rutile HfO₂ | PET-OMat-S+D3(BJ) (machine-learned potential) | cell volume (6 atoms) 75.20 Å³
AuRbC₂ [P4/mmm] | r²SCAN | unit cell volume (Z = 1) 104.8 Å³
PdNi2In [I-4m2] | PBEsol | cell volume V 109.0 Å³ | number of atoms in the cell 8
ZrCu₂S₃ [C2/m] | r²SCAN | unit-cell volume (24 atoms) 451.5 Å³ | volume per atom 18.81 Å³
Al₅AgS₈ [F4̄3m] | r²SCAN | unit-cell volume 1037 Å³ | number of formula units Z 4
SnIn₃Pt₄Ba₂ [P4̄m2] | r²SCAN | unit-cell volume (Z = 1) 245.0 Å³
CdZn4S3Te2 [R3m] | r²SCAN | conventional cell volume (hexagonal axes) 726.6 Å³ | number of formula units Z 3 | volume per atom 24.22 Å³
rhombohedral BiFeO3 [R3c] | CHGNet 0.3.0 (machine-learned potential) | unit-cell volume (hexagonal axes) 385.0 Å³ | number of formula units Z 6 | volume per atom 12.83 Å³